Computed values

Compound & Space group & Functional & Remark & Result \\
\hline
D019 Ti3Sn & P63/mmc & r2SCAN+SOC & - & volume of the unit cell (8 atoms) 142.6 Å³ \\
MnP-type vanadium monosulfide & - & r2SCAN meta-GGA & - & volume of the conventional unit cell (8 atoms) 108.2 Å³ \\
CdMgS3Zn & R3m & SevenNet-l3i5+D3(BJ) (machine-learned potential) & - & volume of the conventional unit cell (hexagonal axes, 18 atoms) 400.5 Å³ \\
zinc-blende mercury telluride & - & r2SCAN meta-GGA & - & cell volume (Z = 4) 284.5 Å³; volume per atom 35.56 Å³ \\
BeGa3Zr6 & Amm2 & r2SCAN meta-GGA & - & volume of the unit cell 386.8 Å³; number of formula units Z 2 \\
CdHgS2 & P3m1 & DFT (PBE) & - & conventional cell volume 105.8 Å³; number of formula units Z 1; volume per atom 26.46 Å³ \\
SrCo3(P2O7)2 & P21/c & r2SCAN+U & - & unit cell volume 511.7 Å³; number of formula units Z 2 \\
LiPd2Y6Zn3 & I4mm & DFT (PBEsol) & - & volume of the conventional unit cell (Z = 2) 520.9 Å³ \\
PbCd2Te3 & Imm2 & MACE-MPA-0 (machine-learned potential) & - & unit cell volume (Z = 2) 491.9 Å³ \\
Ge3N8Sn3 & C2 & DFT (PBE) & - & unit cell volume 374.5 Å³; number of formula units Z 2 \\
titanium(IV) nitride & C2/c & r2SCAN meta-GGA & - & volume of the conventional unit cell 296.2 Å³; number of atoms in the cell 28 \\
K9Mn2N6 & P-62m & r2SCAN meta-GGA & - & unit-cell volume 443.5 Å³; number of atoms in the cell 17; volume per atom 26.09 Å³ \\
carbonyl sulfide & R3m & rVV10 & - & unit cell volume (hexagonal axes) 181.8 Å³; number of atoms in the cell 9; volume per atom 20.20 Å³ \\
BaSrZrO4 & C2/m & r2SCAN meta-GGA & - & conventional cell volume (28 atoms) 453.6 Å³ \\
BiFeO3 & R-3c & DFT (PBEsol) & doubtful & unit-cell volume (hexagonal axes, Z = 6) 334.5 Å³; volume per atom 11.15 Å³ \\
CSn7 & Pm & HSE06 hybrid DFT & - & cell volume V 235.2 Å³; number of formula units Z 1; volume per atom 29.39 Å³ \\
SrCaBi2 & P4/mmm & r2SCAN+rVV10 & - & cell volume 128.8 Å³; number of formula units Z 1 \\
CaFeH6Mg & P-3m1 & DFT (PBE) & - & unit cell volume (18 atoms) 167.9 Å³ \\
EuNiSi3 & I4mm & PET-OMat-S (machine-learned potential) & - & volume of the unit cell 165.2 Å³; number of formula units Z 2; volume per atom 16.52 Å³ \\
AlCo2Si2 & P-3m1 & SevenNet-l3i5 (machine-learned potential) & - & unit cell volume 61.96 Å³; number of formula units Z 1 \\
WNb2Ge2Si4 & C2/m & r2SCAN meta-GGA & - & unit cell volume (18 atoms) 265.6 Å³; volume per atom 14.75 Å³ \\
Co8H & P-3m1 & r2SCAN meta-GGA & - & volume of the unit cell (9 atoms) 88.20 Å³ \\
zinc tin phosphide & P-4m2 & DFT (PBEsol) & - & cell volume V (4 atoms) 89.10 Å³ \\
titanium dioxide & P4_2/nmc & PET-MAD-S 1.6 (machine-learned potential) & - & volume of the unit cell 59.35 Å³; number of atoms in the cell 6 \\